Task: estimate the r2SCAN+rVV10 result for monoclinic SnNpCl₅ (space group P2₁/m, no. 11).
Answer: volume per atom 27.7 Å^3/atom

Task: estimate the SCAN result for tetragonal Al₂Cu₂Pd₂TiZr (space group P4̄m2, no. 115).
Answer: volume per atom 14.8 Å^3/atom

Q: What does r2SCAN+rVV10 give for Ta2IrAl3 (space group P63/mmc)?
A: The volume per atom is 15.2 Å^3/atom.

Q: What does DFT-HSE06 give for NiWSb2 (space group P63/mmc)?
A: The volume per atom is 18.4 Å^3/atom.

Task: estimate the DFT-r2SCAN result for tetragonal NiNbSi (space group P4/nmm, no. 129).
Answer: volume per atom 13.5 Å^3/atom

Q: What does HSEsol give for Ge5Sb3 (space group Pm-3m)?
A: The volume per atom is 22.3 Å^3/atom.

Q: What does DFT-PBEsol give for rhombohedral Zr₄C₃N (space group R3̄m, no. 166)?
A: The volume per atom is 12.5 Å^3/atom.

Task: estimate the rVV10 result for beta-InSe (space group P63/mmc) (-1% uniaxial strain along [1-100]).
Answer: volume per atom 30.7 Å^3/atom

Q: What does DFT-r2SCAN give for orthorhombic In₄AgPdSr₂ (space group Amm2, no. 38)?
A: The volume per atom is 25.5 Å^3/atom.

Q: What does r2SCAN+SOC give for tetragonal Zn₃InMgCa (space group I4/mmm, no. 139)?
A: The volume per atom is 20.1 Å^3/atom.

Q: What does DFT-r2SCAN give for LiNi4O5 (space group I4/m)?
A: The volume per atom is 8.7 Å^3/atom.

Q: What does r2SCAN+rVV10 give for tetragonal BiEu₂Ba₂SbO (space group I4mm, no. 107)?
A: The volume per atom is 32.0 Å^3/atom.

Task: estimate the PBE0 result for tetragonal ordered Hf₀.₂₅Zr₀.₇₅O₂ (space group I4̄2m, no. 121).
Answer: volume per atom 11.1 Å^3/atom

Q: What does DFT-r2SCAN give for trigonal SrNa₂O₂ (space group P3̄m1, no. 164)?
A: The volume per atom is 15.0 Å^3/atom.

Task: estimate the r2SCAN+rVV10 result for monoclinic C₁₄H₁₄N₄S₄ (space group C2/c, no. 15).
Answer: volume per atom 11.0 Å^3/atom

Task: estimate the DFT-r2SCAN result for orthorhombic Pd₂MgSi₂ (space group Fmmm, no. 69).
Answer: volume per atom 16.3 Å^3/atom